Calculations on Sr2PbS4 (strontium lead sulfide) in P21/m, no. 11 with DD-PBE0 yield a computed band gap of 2.4 eV. Calculations on GdGaO3 in Pnma with PBE0 yield a computed band gap of 6.5 eV.